compound  space group  functional  result
C$_{2}$H$_{4}$K$_{2}$N$_{8}$O$_{2}$  P2$_{1}$/c  r2SCAN+rVV10  linear pressure coefficient of E$_{g}$ -34.1 meV/GPa; theoretical band-gap deformation potential dE_g/d ln V 0.91 eV; theoretical direct-gap volume deformation potential a$_{V}$ 0.08 eV; bulk modulus B 26.7 GPa
KCu$_{3}$F$_{6}$  P1  r²SCAN  magnetization 0.18 T; spin polarization of the density of states at the Fermi level -100 %